Computed values

MACE-MPA-0 (machine-learned potential) gives tetragonal LiGaTe2 (lithium gallium ditelluride) (P4/mmm, tetragonal) a conventional cell volume (4 atoms) of 103.6 Å³.
rSCAN gives tetragonal TaAuAl (I4mm, tetragonal) a conventional cell volume of 99.28 Å³ and a number of atoms in the cell of 6.
HISS predicts that orthorhombic Ba3C (Cmme, orthorhombic) has a conventional cell volume of 698.2 Å³ and a number of atoms in the cell of 16.
MACE-MPA-0 (machine-learned potential) gives trigonal Ga5Sb3N6As2 (P3m1, trigonal) a conventional cell volume of 266.4 Å³, a number of formula units Z of 1 and a volume per atom of 16.65 Å³.
MEAM (force field) predicts that tetragonal AgCu9 (P4/mmm, tetragonal) has a conventional cell volume of 123.2 Å³ and a number of formula units Z of 1.
HSE12s gives SrNiO3 (Pm-3m) (remark: doubtful) a conventional cell volume (5 atoms) of 56.00 Å³ and a volume per atom of 11.20 Å³.
MACE-MPA-0 (machine-learned potential) gives monoclinic CsCuTe (P2_1/m, monoclinic) a conventional cell volume (Z = 2) of 262.3 Å³.
r2SCAN meta-GGA predicts that NaAg2 (Fd-3m) has a conventional cell volume (Z = 8) of 496.3 Å³.